Computed values

When PrZn3WN5 [No. 4] is calculated with r²SCAN, the cell volume V (Z = 2) is 288.0 Å³. We ran r²SCAN on Au2HfAl [No. 225] and found that its volume of the unit cell is 283.5 Å³ and its number of formula units Z is 4. We ran PET-OMat-S+D3(BJ) (machine-learned potential) on BiSbSeTe2 [No. 160] and found that its unit-cell volume (hexagonal axes) is 459.1 Å³, its number of formula units Z is 3 and its volume per atom is 30.61 Å³. We ran GGA-PBE on ErAgOS [No. 119] and found that its conventional cell volume (16 atoms) is 288.4 Å³ and its volume per atom is 18.02 Å³. We ran GGA-PBEsol on Pd10AlGaAs2 [No. 139] and found that its unit cell volume is 421.7 Å³, its number of formula units Z is 2 and its volume per atom is 15.06 Å³. We ran DFT-LDA on BaInPdCd [No. 160] and found that its unit cell volume (hexagonal axes, Z = 3) is 320.0 Å³ and its volume per atom is 26.67 Å³. When K2Mn4GeTe3 [No. 38] is calculated with r2SCAN+rVV10, the volume of the unit cell (Z = 2) is 547.8 Å³. We ran GGA-PBEsol on ZnTe (zinc telluride) [No. 186] and found that its cell volume V (16 atoms) is 447.7 Å³ and its volume per atom is 27.98 Å³. We ran PET-OMat-S+D3(BJ) (machine-learned potential) on HfZrTi2Se8 [No. 21] and found that its volume of the unit cell is 559.6 Å³, its number of atoms in the cell is 24 and its volume per atom is 23.32 Å³. We ran r2SCAN+U+rVV10 on RbTlV2Cl8 [No. 148] and found that its unit cell volume (hexagonal axes, 36 atoms) is 1067 Å³. We ran HSE on Nb2VMn3 [No. 123] and found that its cell volume V (Z = 1) is 79.60 Å³. When TlYI4 [No. 13] is calculated with r²SCAN, the unit cell volume (Z = 2) is 559.7 Å³.